Computed values

| formula | space group | theory | remark | result |
|---|---|---|---|---|
| 4H-SnSe2 | - | PBEsol+D3 | doubtful: it relaxed to a cell whose proportions differ from the given one's by over 8% | unit-cell volume 147.6 Å³; number of formula units Z 2 |
| Cs2AuCuO2 | C2/m, monoclinic | PBEsol | - | unit cell volume (12 atoms) 329.4 Å³ |
| AuPbSb | F-43m, cubic | PBEsol | - | unit cell volume 318.9 Å³; number of formula units Z 4 |
| K2Mg(CO3)2 | R-3m, rhombohedral | RPBE | - | unit-cell volume (hexagonal axes, Z = 3) 452.4 Å³; volume per atom 13.71 Å³ |
| Bi2GaTlO6 | P-6m2, hexagonal | SevenNet-0+D3(BJ) (machine-learned potential) | - | unit cell volume (Z = 1) 150.3 Å³; volume per atom 15.03 Å³ |
| Mn2GaAl(AsO4)4 | C2 | r2SCANh | - | volume of the unit cell 700.8 Å³; number of formula units Z 2 |
| Lu3AlO6 | R-3 | PBEsol | - | volume of the conventional unit cell (hexagonal axes) 736.1 Å³; number of formula units Z 6 |
| CeSiO4 | I41/amd, tetragonal | r2SCAN | - | cell volume V 305.0 Å³; number of atoms in the cell 24 |
| ScVO4 | Cmcm | PET-OMAD-S (machine-learned potential) | - | volume of the unit cell 310.3 Å³; number of formula units Z 4 |
| MnPtSn | P42/mmc, tetragonal | MACE-MPA-0 (machine-learned potential) | - | unit cell volume (6 atoms) 123.3 Å³ |
| AlB2-type ScB2 | P6/mmm, hexagonal | r2SCAN0 | - | conventional cell volume (3 atoms) 29.94 Å³ |
| Nb8Pb | I4/mmm, tetragonal | PBEsol | - | unit cell volume 328.2 Å³; number of atoms in the cell 18; volume per atom 18.23 Å³ |
| vacancy-ordered double perovskite Cs2SnBr6 | - | r2SCAN | - | unit cell volume 1325 Å³; number of atoms in the cell 36 |
| AgHg2BSe2S2 | Pmn21, orthorhombic | PBEsol | - | unit-cell volume 348.3 Å³; number of formula units Z 2 |
| normal spinel Mg2SnO4 | - | SevenNet-l3i5 (machine-learned potential) | - | unit cell volume 652.3 Å³; number of formula units Z 8 |
| LaRh2P2 | P4/nmm, tetragonal | r2SCAN | - | volume of the unit cell 169.6 Å³; number of atoms in the cell 10 |
| CsK4SbTe | P4/mmm | HSE06+D3 | - | unit cell volume 275.1 Å³; number of formula units Z 1; volume per atom 39.30 Å³ |
| YAu2Si2 | P4/nmm, tetragonal | r2SCAN | - | volume of the conventional unit cell (10 atoms) 185.8 Å³ |
| AgPtCuAl5 | Cmcm | PBEsol | - | conventional cell volume (Z = 4) 479.3 Å³ |
| CaCu3Ga | I4mm, tetragonal | PBEsol | - | unit-cell volume 166.1 Å³; number of atoms in the cell 10; volume per atom 16.61 Å³ |
| SrOs2O6 | P-31m, trigonal | PBEsol | - | volume of the unit cell 123.7 Å³; number of formula units Z 1 |
| BeGePAs | Cc, monoclinic | MS-PBEl | - | unit cell volume 300.2 Å³; number of formula units Z 4 |
| Ti2MoCu | P4/mmm, tetragonal | EAM (force field) | doubtful: it relaxed to a cell whose proportions differ from the given one's by over 8% | cell volume (Z = 1) 63.05 Å³; volume per atom 15.76 Å³ |
| ordered PbS0.8Te0.2 | C2/m, monoclinic | LDA | - | unit cell volume 518.0 Å³; number of atoms in the cell 20; volume per atom 25.90 Å³ |
| InGa2AlO6 | R-3, rhombohedral | MACE-MPA-0 (machine-learned potential) | - | cell volume V (hexagonal axes, 30 atoms) 324.4 Å³ |
| face-centered cubic Ag | - | CHGNet 0.3.0 (machine-learned potential) | - | volume of the conventional unit cell (4 atoms) 71.94 Å³ |
| AgTeO2(NO3) | Pbcn, orthorhombic | r2SCAN+rVV10 | - | cell volume V 407.0 Å³; number of atoms in the cell 32 |
| TaCo4Al3 | I4/mmm, tetragonal | r2SCAN | - | volume of the unit cell 195.2 Å³; number of formula units Z 2; volume per atom 12.20 Å³ |
| HfZrBSi | P4/mmm, tetragonal | r2SCAN | - | unit cell volume (Z = 1) 67.68 Å³ |
| Rh3Zn2Sb | P-3m1, trigonal | PBEsol | - | unit cell volume 85.98 Å³; number of formula units Z 1 |
| Ca2AgIn | Amm2, orthorhombic | PBE | - | unit cell volume (Z = 2) 233.8 Å³ |
| Hg2Zn3SeTe4 | R3m | Stillinger-Weber (force field) | - | unit cell volume (hexagonal axes) 879.5 Å³; number of formula units Z 3; volume per atom 29.32 Å³ |